First-principles data

[PBE0] monoclinic HfO2 in P2_1/c, H-In pair (H_i–In_Hf): pair binding energy for (In_Hf–H_i) (q = +1) formed from In_Hf (q = 0) + H_i (q = +1) (positive = bound) = 0.29 eV, pair binding energy for (In_Hf–H_i) (q = 0) formed from In_Hf (q = -1) + H_i (q = +1) (positive = bound) = 0.48 eV, pair binding energy for (In_Hf–H_i) (q = -2) formed from In_Hf (q = -1) + H_i (q = -1) (positive = bound) = -0.13 eV